{"compound": "TeSe", "space_group": "P1", "system": "Alᵢ center", "method": "r²SCAN+rVV10, against HSE06's band edges", "deepest defect transition level, from the nearer of the VBM and CBM [eV]": 0.43}